Crystal, Symmetry, Functional, Remark, Result
Nb2RuAl3, P63/mmc, HSE06 hybrid DFT, -, volume of the unit cell 183.7 Å³; number of formula units Z 2
CaMgTl2Cl6, R-3, GAM, -, volume of the unit cell (hexagonal axes) 851.9 Å³; number of formula units Z 3; volume per atom 28.40 Å³
HfZrO3Se, Pmm2, GGA-PBEsol, -, volume of the unit cell (6 atoms) 93.42 Å³
MgZr3Pt2AuAl2, Amm2, HSEsol, -, volume of the unit cell 323.3 Å³; number of atoms in the cell 18
Fe5CoPdPt3, Pmm2, EAM (force field), -, volume of the unit cell 125.6 Å³; number of formula units Z 1
Ti2Ni2Cu2Al9, P3m1, EAM (force field), -, volume of the unit cell (Z = 1) 254.0 Å³
InGaBN3, Cm, PET-OMAD-S+D3(BJ) (machine-learned potential), -, volume of the unit cell 122.4 Å³; number of formula units Z 2
RuAs2, Cmce, rev-vdW-DF2, -, volume of the unit cell 200.5 Å³; number of formula units Z 4
SrNiF6, R-3m, GGA-PBEsol, -, volume of the unit cell (hexagonal axes) 290.0 Å³; number of atoms in the cell 24
Ti2TaO3, P-62m, r2SCAN meta-GGA, -, volume of the unit cell (Z = 1) 64.32 Å³
RuN2, Pnnm, SevenNet-l3i5 (machine-learned potential), -, volume of the unit cell 55.18 Å³; number of atoms in the cell 6
NaAgF6, R-3, GGA-PBEsol, doubtful: two programs disagree under PBEsol, "volume of the unit cell (hexagonal axes, 24 atoms) 350.4 Å³"